At the DFT-HSE06 level, the (11-20) surface of HfNb3O6 [R-3, No. 148] (terminated by O over O (out of NbO2), NbO (out of NbO2) and NbO, from the bulk band edges) shows a surface ionization energy of 5.60 eV.
At the r²SCANh level, PbTi7O16 [P1, No. 1] shows a magnetic moment of 0.00 μB per atom.
According to DFT-r2SCAN, SrErF5 [C2/c, No. 15] (remark: 4f levels left out) has an energy above hull of 12 meV/atom and a density of 6.25 g/cm³.
According to DFT-r2SCAN, TiZn [P4/mmm] has an electrons per atom (filled shells, Ti 3d) of 3.2, a band centre from the Fermi level (filled shells, Ti 3d) of -1.46 eV, an electrons per atom (filled shells, Zn 3d) of 9.9 and a band centre from the Fermi level (filled shells, Zn 3d) of -7.22 eV.
At the DFT-r2SCAN level, Cm3CoAl3Ge2 [P-62m, No. 189] shows a net moment of 21.86 μB per formula unit, a magnetisation of 1.42 T and a spin polarisation at Fermi level of 53 %.
At the Boltzmann equation in r²SCAN level, Cu2B2SeS3 [C2, No. 5] shows a share of the lattice thermal conductivity that is tunnelling between modes at 300 K by the Boltzmann equation in r2SCAN of 1.81 %, a ratio of the best direction's lattice thermal conductivity to the worst's at 300 K by the Boltzmann equation in r2SCAN of 1.26, a lattice thermal conductivity in its worst direction at 300 K by the Boltzmann equation in r2SCAN of 7.74 W/(m K), a mean width of the phonons, as a share of their frequency, at 300 K by the Boltzmann equation in r2SCAN of 1.69 % and a mean lattice thermal conductivity in r2SCAN at 300 K of 8.96 W/(m K).
According to r²SCAN with HSE06 band edges, antisite S on the N sublattice (S_N) in Sr(SCN)2 [C2/c, No. 15] has a transition level above valence band (+1/0) of 2.31 eV, a transition level below conduction band (+1/0) of 2.70 eV, a transition level above valence band (0/-1) of 3.29 eV, a transition level below conduction band (0/-1) of 1.72 eV, a transition level above valence band (-1/-2) of 3.43 eV and a transition level below conduction band (-1/-2) of 1.58 eV.
According to DFT-r2SCAN, SrRhO3 [I4/mcm, No. 140] has a volume of 12.1 Å³ per atom.